Simulation summary

Within SevenNet-l3i5 (machine-learned potential), Cd3Zn2SeS3Te (space group Cm, no. 8) is found to have a unit-cell volume of 520.6 Å³ and a number of atoms in the cell of 20.